DFT results

Formula	Symmetry	Theory	Result
PdAgGa4	Fddd	DFT (r2SCAN)	average volume per atom 18 Å3/atom
C2H5Cd2N5O8S2	P-1	r2SCAN+rVV10	4d-projected electron count per Cd site in the occupied bands 10; barycentre of the filled part of the Cd 4d band referenced to the valence band edge Ev -7.60 eV; 2p-projected electron count per C site in the occupied bands 1.9; barycentre of the filled part of the C 2p band referenced to the valence band edge Ev -7.01 eV; 2p-projected electron count per O site in the occupied bands 5.0; barycentre of the filled part of the O 2p band referenced to the valence band edge Ev -4.48 eV